compound	space group	method	result
ZnAg3Zr4Bi4	I4mm, No. 107	DFT (r2SCAN)	cell volume V (Z = 2) 570.9 Å³
D022 VPt3	I4/mmm	DFT (r2SCAN)	cell volume V 117.9 Å³; number of atoms in the cell 8